Q: What does r2SCAN give for Pt$_{5}$Y$_{3}$Si [Imma]?
A: The ρλ along the worst axis is 33.4 ×10⁻¹⁶ Ω m².

Task: estimate the r2SCAN result for Ag$_{2}$Pd$_{8}$Sc [C2/m].
Answer: ρλ along the worst axis 20.8 ×10⁻¹⁶ Ω m²

Task: estimate the r2SCAN result for Pt$_{2}$PdFe [P4/mmm].
Answer: ρλ along the worst axis 19.5 ×10⁻¹⁶ Ω m² and degree of spin polarization of the current 11 %

Task: estimate the r²SCAN+rVV10 result for RhBiS$_{2}$ [P3m1].
Answer: ρλ along the worst axis 248 ×10⁻¹⁶ Ω m²

Task: estimate the r2SCAN result for InRhNiTi [I$\bar{4}$m2].
Answer: ρλ along the worst axis 52.1 ×10⁻¹⁶ Ω m²

Task: estimate the r2SCAN result for Al$_{4}$NiBa [Cmcm].
Answer: ρλ along the worst axis 34.1 ×10⁻¹⁶ Ω m²

Q: What does r2SCAN give for GaSc$_{6}$Se$_{3}$S$_{2}$ [C2/m]?
A: The ρλ along the worst axis is 31.5 ×10⁻¹⁶ Ω m².

Task: estimate the r2SCAN result for Zn$_{17}$MgLa [R3m].
Answer: ρλ along the worst axis 25.8 ×10⁻¹⁶ Ω m²

Q: What does r2SCAN give for CrFe2Rh9 [P4/mmm]?
A: The ρλ along the worst axis is 9.79 ×10⁻¹⁶ Ω m² and the degree of spin polarization of the current is 12 %.

Task: estimate the r2SCAN result for CoZr$_{2}$P$_{2}$ [P6$_{3}$/mmc].
Answer: ρλ along the worst axis 44.9 ×10⁻¹⁶ Ω m²

Task: estimate the r2SCAN result for CuPt$_{6}$Ni [C2/m].
Answer: ρλ along the worst axis 11.1 ×10⁻¹⁶ Ω m² and degree of spin polarization of the current 32 %

Q: What does r2SCAN give for FeMn$_{3}$Se$_{6}$ [R3]?
A: The ρλ along the worst axis is 43.2 ×10⁻¹⁶ Ω m² and the degree of spin polarization of the current is 100 %.

Q: What does r²SCAN+rVV10 give for SnSiP [Cmcm]?
A: The ρλ along the worst axis is 224 ×10⁻¹⁶ Ω m².

Q: What does r²SCAN+rVV10 give for Ba2CaInTe5 [#36]?
A: The ρλ along the worst axis is 94.8 ×10⁻¹⁶ Ω m².

Q: What does r2SCAN give for Zn$_{4}$Ag$_{3}$Cu [P4/mmm]?
A: The ρλ along the worst axis is 10.1 ×10⁻¹⁶ Ω m².

Q: What does r2SCAN give for Pt$_{2}$IrLi [Cmmm]?
A: The ρλ along the worst axis is 8.99 ×10⁻¹⁶ Ω m².

Task: estimate the r2SCAN result for Zr$_{4}$Hf$_{3}$ [P6$_{3}$/m].
Answer: ρλ along the worst axis 19.7 ×10⁻¹⁶ Ω m²

Task: estimate the r2SCAN result for CaLaPt4Sn2 [P-6m2].
Answer: ρλ along the worst axis 18.0 ×10⁻¹⁶ Ω m²

Task: estimate the r2SCAN result for In$_{3}$PdBa$_{3}$ [C2/m].
Answer: ρλ along the worst axis 68.3 ×10⁻¹⁶ Ω m²

Task: estimate the r2SCAN result for Al$_{2}$CoSi$_{2}$ [C2/m].
Answer: ρλ along the worst axis 25.6 ×10⁻¹⁶ Ω m²

Task: estimate the r2SCAN result for NiTmGe [Pnma].
Answer: ρλ along the worst axis 23.4 ×10⁻¹⁶ Ω m²

Q: What does r2SCAN give for BiSnCa$_{2}$N [P4/mmm]?
A: The ρλ along the worst axis is 28.2 ×10⁻¹⁶ Ω m².

Q: What does r2SCAN give for YIrCu [Imma]?
A: The ρλ along the worst axis is 17.8 ×10⁻¹⁶ Ω m².

Task: estimate the r2SCAN result for Pb$_{3}$Pt$_{2}$PdLa$_{3}$ [P$\bar{6}$2m].
Answer: ρλ along the worst axis 39.7 ×10⁻¹⁶ Ω m²